Simulation summary

Ga₃P₂Sb (space group I4̄m2, no. 119)
functional: r2SCAN+D3(BJ)
unit cell volume (Z = 2): 272.8 Å³

CsC2 (space group I4/mmm)
functional: PBEsol
unit-cell volume: 166.5 Å³
number of atoms in the cell: 6
volume per atom: 27.75 Å³